DFT results

monoclinic RhAl2Si2 [C2/m, monoclinic]
functional: r2SCAN
min. mode Gruneisen parameter at Γ (wavenumbers over 50 cm⁻¹): 0.96
Grüneisen parameter γ of the highest Γ-point mode: 1.57
pressure coefficient of the highest zone-center phonon frequency: 4.99 cm⁻¹ per GPa
highest zone-centre vibrational wavenumber excluding the longitudinal-optical (LO) shift: 421 1/cm
pressure slope dν/dP of the highest-wavenumber Raman band: 4.99 cm⁻¹ per GPa
bulk modulus K under hydrostatic loading: 132 GPa